First-principles data

Q: What does r²SCAN give for the Ta-Ni-Ir compound Ta2Ni2Ir [P4/mbm, No. 127]?
A: The partial DOS of Ta 5d states at E_F per eV and Ta atom is 0.33, the partial DOS of Ni 3d states at E_F per eV and Ni atom is 0.22 and the partial DOS of Ir 5d states at E_F per eV and Ir atom is 0.12.

Task: estimate the r²SCAN with HSE06 band edges result for an Al dopant on a Ge site (AlGe) in K3Ge(OH)S3·H2O [P-1, No. 2] (remark: further charges may be stable).
Answer: unpaired electron count at charge 0 1 and unpaired electron count at charge -1 0.00

Q: What does r²SCAN+rVV10 give for Rb3PuSb2Te6 [C2/m]?
A: The VB1–VB2 splitting in the spin channel of the VBM is 0.00 eV.

Q: What does r²SCAN give for the calcium gallium oxide Ca6Ga2O [P2_1/c, No. 14] (remark: metallic, and in good metals electrons carry most of the heat)?
A: The Pugh's ductility index (B/G) is 1.76, the longitudinal sound velocity is 4.36 km/s, the transverse speed of sound is 2.48 km/s, the average elastic wave velocity v_m is 2.75 km/s, the T_Debye is 275 K and the amorphous limit of the lattice thermal conductivity is 0.58 W m⁻¹ K⁻¹.

Q: What does r²SCAN give for the Ca-Au-Zn compound CaAuZn2 [Cmcm, No. 63]?
A: The bulk resistivity times mean free path along the axis where the product is largest is 30.8 ×10⁻¹⁶ Ω m².

Q: What does r²SCAN+rVV10 give for C18H16BrS8 [P-1, No. 2]?
A: The partial DOS of C 2p states at E_F per eV and C atom is 0.097, the partial DOS of H 1s states at E_F per eV and H atom is 0.004, the partial DOS of S 3p states at E_F per eV and S atom is 0.37 and the partial DOS of Br 4p states at E_F per eV and Br atom is 0.006.

Q: What does r²SCAN give for Cu2InGaO4 [C2/m]?
A: The lowest zone-centre optic mode frequency (negative when imaginary) is 97.44 cm^-1, the isotropic average of the lattice thermal conductivity tensor at room temperature is 17.17 W m⁻¹ K⁻¹ and the directionally averaged lattice thermal conductivity at room temperature without isotope scattering is 17.32 W m⁻¹ K⁻¹.

Task: estimate the r²SCAN result for La3AsS2 [I4/mmm, No. 139].
Answer: shear modulus 44 GPa and Young's modulus of elasticity 111 GPa

Q: What does r²SCAN give for Ca5AuZn4 [P4/mmm]?
A: The N(E_F) is 0.63 per eV per atom.

Q: What does r²SCAN give for the Ni-Pd-Pt compound NiPd2Pt [C2/m, No. 12]?
A: The reflectivity (450 nm) is 64 %, the reflectivity (550 nm) is 69 %, the reflectivity (633 nm) is 71 % and the reflectivity (650 nm) is 72 %.

Task: estimate the r²SCAN result for the Ta-Ni-Ir compound TaNiIr [P6_3/mmc, No. 194].
Answer: tantalum 5d occupation number per atom 4.0, band center ε_5d − E_F of occupied Ta states -3.96 eV, nickel 3d occupation number per atom 8.8, band center ε_3d − E_F of occupied Ni states -2.91 eV, iridium 5d occupation number per atom 7.9 and band center ε_5d − E_F of occupied Ir states -4.03 eV

Task: estimate the r²SCAN result for the Co-Rh-Ir compound Co2RhIr9 [P4/mmm, No. 123].
Answer: total magnetic moment per atom 0.00 μB/atom

Q: What does r²SCAN give for the Ba-Ni-Ir compound BaNi2Ir [R-3m, No. 166]?
A: The electric field gradient (EFG) V_zz at barium nuclei is -19.5 ×10²¹ V/m², the asymmetry parameter of the electric field gradient at Ba is 0.00, the Ba NQCC (absolute value) is 111 MHz, the highest Ba NQR frequency is 55.6 MHz and the asymmetry parameter of the electric field gradient at Ni is 0.00.

Task: estimate the r²SCAN+U result for the zinc iron rhodium oxide ZnFeRhO4 [Imma, No. 74].
Answer: band gap pressure coefficient -2.7 meV/GPa, calculated change in band gap per unit volumetric strain 0.53 eV, calculated direct band gap deformation potential ∂E_g,dir/∂ln V 0.43 eV, slope of ln(magnetic moment) vs. ln(volume) 0.04 and bulk modulus B 192 GPa

Q: What does r²SCAN give for the indium tungsten oxide In2WO6 [P4_2/mnm, No. 136]?
A: The electron Fröhlich parameter α_e is 1.82, the electron-polaron binding energy E_b is 141 meV, the polaron effective mass m*_p (electron) is 0.91 m_e, the hole Fröhlich coupling constant is 3.17, the hole-polaron binding energy E_b is 253 meV and the polaron-renormalised hole mass is 4.1 m_e.

Task: estimate the r²SCAN+rVV10 result for CsC6HO4Cl2·2H2O [P2_1/c, No. 14].
Answer: stiffness coefficient c44 5.3 GPa, stiffness coefficient c55 18.0 GPa, stiffness coefficient c66 4.2 GPa, stiffness coefficient c15 4.1 GPa, stiffness coefficient c25 -0.2 GPa and stiffness coefficient c35 10.3 GPa

Task: estimate the r²SCAN result for the bismuth indium oxide BiInO4 [P2/c, No. 13] (at 300 K).
Answer: 3rd-order/2nd-order force ratio in percent for thermal displacements with classical statistics 15, Γ_4ph as a percentage of Γ_total for heat-carrying phonons 4 and coherences' conductivity κ_C as a percentage of total lattice thermal conductivity 2

Q: What does r²SCAN give for Sr2Rh4SnSb3 [P-4m2]?
A: The average net Bader charge per Sr atom is 1.41 e, the average net Bader charge per Rh atom is -0.80 e, the average net Bader charge per Sn atom is 0.35 e and the average net Bader charge per Sb atom is 0.01 e.

Q: What does DD-PBE0 give for the rubidium bismuth sulfide Rb3BiS4 [I-43m, No. 217]?
A: The calculated E_gap is 3.35 eV.

Q: What does r²SCAN give for N substituting for O (next to 2 Ti) in Sr3NbTi2O9 [P-3m1] (1 in 27)?
A: The DOS within ~0.4 eV of E_F is 0.173 states/eV per atom.

Task: estimate the r²SCAN result for Na2PtS2 [Cmc21] (at 300 K).
Answer: a-axis lattice thermal conductivity of a single 100 nm grain 5.3 W m⁻¹ K⁻¹, lattice thermal conductivity κ_L of an individual 100 nm crystallite along the b axis 0.87 W m⁻¹ K⁻¹ and κ_L along c in a single 100 nm grain 0.77 W m⁻¹ K⁻¹

Q: What does r²SCAN+U give for the protactinium uranium titanium oxide PaUTi2O8 [P1, No. 1]?
A: The E_above_hull is 29 meV/atom and the D_calc is 7.92 g/cm³.

Q: What does r²SCAN+rVV10 give for the trigonal tellurium(10-10)/hexagonal lanthanum fluoride selenide (0001) interface?
A: The work of separation is 0.19 J/m^2, the shortest film–substrate distance is 2.68 Å and the dipole-induced potential shift at the interface is 0.04 eV.

Task: estimate the r²SCAN+rVV10 result for the monoclinic Ba3As14(010)/c-BN(110) interface.
Answer: work of separation 0.42 J/m^2, shortest film–substrate distance 2.13 Å and dipole-induced potential shift at the interface -0.36 eV

Q: What does r²SCAN give for the titanium aluminum carbide Ti5Al2C3 [R-3m, No. 166] (at 300 K) (remark: metallic, and in good metals electrons carry most of the heat; the lattice part leaves out scattering by electrons, so may be too high)?
A: The electronic contribution to the thermal conductivity at room temperature (Wiedemann–Franz law) is 46 W m⁻¹ K⁻¹, the κ_ph ∥ a is 36 W m⁻¹ K⁻¹, the LTC along the b-axis is 36 W m⁻¹ K⁻¹ and the lattice thermal conductivity along the c axis is 13 W m⁻¹ K⁻¹.

Q: What does r²SCAN+rVV10 give for the potassium yttrium zirconium selenide K3Y3ZrSe8 [R-3m, No. 166]?
A: The E_above_hull is 10 meV/atom, the crystal binding energy relative to isolated atoms is 4.84 eV/atom and the D_calc is 4.13 g/cm³.

Q: What does r²SCAN+SOC give for the Sr-Hg-Sn compound SrHgSn [P6_3mc, No. 186] (+2% uniaxial strain along [0001])?
A: The DOS within ~0.2 eV of E_F is 0.121 states/eV per atom, the total energy per atom referenced to zero strain is 0.290 meV/atom and the stress along the uniaxial loading direction (positive for tension) is 0.136 GPa.

Q: What does QSGW give for FeSi-type OsSi (on the r2SCAN structure)?
A: The calculated E_gap is 0.77 eV.
When OsSi (P213) is measured, the band gap is 0.34 eV (direct).

Q: What does PET-MAD-S 1.6+D3(BJ) (machine-learned potential) give for Cs2PbHgCl6 [Fm-3m] (-3.6% uniaxial strain along [111])?
A: The total energy per atom referenced to zero strain is 3.222 meV/atom and the stress along the uniaxial loading direction (positive for tension) is -0.844 GPa.

Task: estimate the r²SCAN result for the cesium lutetium copper sulfide CsLu2CuS4 [Cmcm, No. 63].
Answer: E_above_hull 26 meV/atom, crystal binding energy relative to isolated atoms 4.96 eV/atom and D_calc 6.02 g/cm³

Task: estimate the r²SCAN result for the calcium beryllium arsenide CaBe2As2 [P-3m1, No. 164] (at 300 K).
Answer: frequency below which phonons contribute 50% of κ_L in 100 nm grains 124 cm^-1 and frequency below which phonons contribute 90% of κ_L in 100 nm grains 179 cm^-1

Task: estimate the GGA-PBEsol result for a neutral Ni-on-Fe antisite (NiFe) in Cr-Fe-Ni compound CrFeNi6 [P4/mmm, No. 123] (32-atom cell).
Answer: DOS within ~0.4 eV of E_F 1.278 states/eV per atom, near-E_F spin polarization 4.44 %, total spin moment m_s of the cell 21.47 μ_B and highest spin moment of any atom 2.949 μ_B